DFT results

## Ta3Cr [P4/mmm]
r2SCAN results
imaginary part of the interband dielectric function at 0.5 eV: 55
imaginary part of the interband dielectric function at 0.75 eV: 32
imaginary part of the interband dielectric function at 1 eV: 21
imaginary part of the interband dielectric function at 1.25 eV: 20
imaginary part of the interband dielectric function at 1.5 eV: 19
imaginary part of the interband dielectric function at 2 eV: 18

## La2O2(CN2) [P-3m1, #164], (10-10) slab, terminated by a half layer of CN2, with LaO beneath, from the bulk band edges
HSE06 results
surface ionisation energy: 6.28 eV

## Cr2FeIr [Pmmm, #47]
r²SCAN + spin-orbit coupling results
orbital moment per Fe atom (M ∥ a): 0.080 μB
orbital moment μ_L of Fe for b-axis magnetisation: 0.072 μB

## Ba3Ga3Si [Imm2, #44]
r2SCAN results
remark: metallic, and in good metals electrons carry most of the heat
K/G: 1.51
longitudinal elastic wave velocity (v_l): 3.45 km s⁻¹
speed of sound (transverse waves): 2.05 km s⁻¹
average speed of sound: 2.26 km s⁻¹
Debye temperature: 213 K
lower limit of lattice thermal conductivity: 0.42 W m-1 K-1

## Al3O4F [Cc, #9]
r2SCAN results
electric field gradient (EFG) V_zz at fluorine nuclei: -9.10 ×10²¹ V/m²
fluorine electric field gradient (EFG) asymmetry parameter: 0.75

## Cs2ZnF5 [P4/mmm], +1% biaxial strain in the (001) plane
PBEsol results
remark: without LO-TO splitting
top zone-centre optical mode: 449 cm^-1

## KSn(CO3)(PO4) [P21, #4]
r2SCAN results
mean K Bader volume: 21.4 Å^3
mean Sn Bader volume: 10.0 Å^3
mean C Bader volume: 3.3 Å^3
mean P Bader volume: 2.7 Å^3
mean O Bader volume: 16.4 Å^3

## Ba2Pt4Ga3Al [P-4m2]
r2SCAN results
remark: elastically unstable
ρ: 10.2 g/cc

## Ir4Si5 [P21/m, #11], hole transport
HSE06 + spin-orbit coupling results
thermopower S with 1e+18 carriers/cm³ at 900 K: -3 uV/K
thermopower S with 1e+19 carriers/cm³ at 900 K: -3 uV/K
thermopower S with 1e+20 carriers/cm³ at 900 K: -3 uV/K
thermopower S with 1e+21 carriers/cm³ at 900 K: -5 uV/K

## Sr8Pd5Pt [I-4, #82]
r2SCAN results
4d-projected electron count per Pd site in the occupied bands: 9.8
occupied Pd 4d band centre relative to E_F: -2.64 eV
5d-projected electron count per Pt site in the occupied bands: 9.6
occupied Pt 5d band centre relative to E_F: -2.72 eV

## BaSr2Al2MoO9 [P-3m1, #164]
rMS-RPBEl results
ΔH_mix relative to Sr3Al2MoO9 (P-3m1) and Ba3Al2MoO9 (P-3m1): 7.546 meV atom⁻¹

## YFeNi4 [P-6m2, #187]
r2SCAN results
density of states at the Fermi energy: 0.72 per eV per atom

## Mn2CoO6 [P-31m, #162], 2D form, layer number N = 1
rVV10 results
cleaving energy: 0.56 J/m2

## Hf2TiMnAl3 [P6mm, #183], +2% uniaxial deformation along [11-20], cell otherwise fixed
MACE-MPA-0 (machine-learned potential) results
E(ε) − E(0): 3.751 meV atom⁻¹
uniaxial stress σ (positive in tension): 3.428 GPa

## Ho2CdS4 [Fd-3m, #227]
r²SCAN+rVV10 results
ρ: 5.47 g/cc
ΔE vs. competing phases: -2 meV atom⁻¹
experiment: density = 5.35 g/cm³ (spinel, X-ray density)

## C24H23BrO3 [P1, #1]
HSE06 results
calculated energy band gap: 3.63 eV